DFT results

- CaC2-II (C2/c): HSE06 hybrid DFT ⟨d_NN⟩ (Ca site, 8-fold coordination) 2.715 Å